Computed values

Te6O11Cl2 [Cmcm], vacancy on the oxygen sublattice (VO)
functional: the study of a defect in DD-RSH-CAM (with r2SCAN+rVV10's lattice and size correction)
defect's deepest level by DD-RSH-CAM, from the nearer band edge: 2.22 eV
anion vacancy's donor level below the conduction-band bottom, by DD-RSH-CAM: 2.75 eV